{"compound": "Fm-3m Au(111) on R-3 CaSnF6(01-12)", "method": "r2SCAN+rVV10", "shortest distance across [Å]": 2.67, "interface dipole [eV]": -0.324}
{"compound": "HfH2 (101) [I4/mmm] on ZnIn2Se4 (001) [I-4]", "method": "r2SCAN+rVV10", "shortest distance across [Å]": 2.46, "interface dipole [eV]": -0.82}
{"compound": "Fm-3m Al(100) on Pa-3 RuTe2(110), fit 3", "method": "r2SCAN+rVV10", "shortest distance across [Å]": 2.47, "interface dipole [eV]": -0.251}
{"compound": "Zr (10-11) [P63/mmc] on VFeSb (110) [F-43m]", "method": "r2SCAN+rVV10", "shortest distance across [Å]": 2.48, "interface dipole [eV]": -0.21}